Calculated properties

* La4N2S3 [Pnnm]: PET-OMAD-S (machine-learned potential) (remark: doubtful: it relaxed to a cell whose proportions differ from the given one's by over 8%) volume of the conventional unit cell 434.3 Å³, number of atoms in the cell 18
* Hg4BeTe5 [#8]: r2SCAN volume of the conventional unit cell 659.9 Å³, number of formula units Z 2
* wurtzite indium monophosphide: PBE volume of the conventional unit cell 105.7 Å³, number of atoms in the cell 4
* fayalite (iron(II) orthosilicate): r2SCAN+rVV10 volume of the conventional unit cell 300.4 Å³, number of formula units Z 4
* tetragonal perovskite barium metatitanate: PBEsol volume of the conventional unit cell 63.77 Å³, number of formula units Z 1
* BeHgS2 [#122]: HSE06 volume of the conventional unit cell 306.1 Å³, number of formula units Z 4
* BiSnGa [#8]: LDA (remark: doubtful: the k-mesh, or the interpolation on it, may be too coarse) volume of the conventional unit cell (6 atoms) 148.1 Å³
* Ni2RbAs2 [#139]: PBE volume of the conventional unit cell 221.8 Å³, number of formula units Z 2
* Mn3NaO6F [#148]: PBE+U volume of the conventional unit cell (hexagonal axes, Z = 6) 706.2 Å³
* AlGaAsSb [#25]: LDA volume of the conventional unit cell 100.4 Å³, number of formula units Z 1, volume per atom 25.09 Å³
* Y2Se3 (diyttrium triselenide) [#70]: r2SCAN+rVV10 volume of the conventional unit cell 2286 Å³, number of formula units Z 16
* OsIr [Pmma]: r2SCAN volume of the conventional unit cell (Z = 2) 56.40 Å³, volume per atom 14.10 Å³